Computed values

formula  space group  theory  magnetic moment [μB/formula unit]
KMgP  P63/mmc  HSE06  0.00
Ag2 Hf1 O3  P63cm, #185  r²SCAN  0.00